First-principles data

Compound & Space group & Theory & Result \\
\hline
monoclinic IrSn3S & C2/c & r²SCAN & electron mass (along b) 0.11 m_e; electron mass (at 5° from [101]) 0.31 m_e; electron mass (at 5° from [10−1]) 1.1 m_e \\
tetragonal LiCmTiO4 & P4/nmm & r²SCAN & electron mass (in the ab plane) 0.61 m_e \\